Compound & Space group & Method & Energy above hull [meV/atom] & Density [g/cm³] \\
\hline
Ra2CeReO6 & Fm-3m & r2SCAN+U & 0.0 & 9.22 \\